Task: estimate the PBEsol result for TiTaNbC3 (I4mm).
Answer: unit-cell volume 128.0 Å³, number of formula units Z 2 and volume per atom 10.67 Å³

Q: What does PET-OMat-S (machine-learned potential) give for SrCd<sub>5</sub>Se<sub>6</sub> (C2/m)?
A: The unit-cell volume is 602.1 Å³ and the number of formula units Z is 2.

Task: estimate the r2SCAN result for WTeO6 (P-3).
Answer: unit-cell volume 291.2 Å³ and number of formula units Z 3

Task: estimate the MACE-MPA-0 (machine-learned potential) result for K2RuO2Cl4 (I4/mmm).
Answer: unit-cell volume 503.6 Å³ and number of formula units Z 2

Task: estimate the r²SCAN+rVV10 result for Li<sub>2</sub>SeS (P6<sub>3</sub>mc).
Answer: unit-cell volume 141.0 Å³ and number of formula units Z 2

Q: What does PBEsol give for Ag<sub>2</sub>CdGeS<sub>3</sub>Se (Cm)?
A: The unit-cell volume is 368.7 Å³ and the number of atoms in the cell is 16.

Q: What does PET-OMat-S (machine-learned potential) give for LaRuGe (P4/nmm)?
A: The unit-cell volume (6 atoms) is 134.5 Å³.

Task: estimate the rev-vdW-DF2 result for CuSb4I11Br8Cl24 (P-1).
Answer: unit-cell volume 1595 Å³ and number of atoms in the cell 48

Task: estimate the LAK result for Ca3Fe2Si3O12 (Ia-3d).
Answer: unit-cell volume 1779 Å³, number of formula units Z 8 and volume per atom 11.12 Å³

Q: What does r²SCAN0 give for YAlO3 (Pnma)?
A: The unit-cell volume (20 atoms) is 200.0 Å³.

Q: What does HSEsol give for CsBeAuS<sub>2</sub> (Fmmm)?
A: The unit-cell volume is 1929 Å³, the number of atoms in the cell is 80 and the volume per atom is 24.11 Å³.

Q: What does PET-OMat-S (machine-learned potential) give for HfIr<sub>4</sub>Al<sub>3</sub> (P4/mmm)?
A: The unit-cell volume (Z = 1) is 118.4 Å³.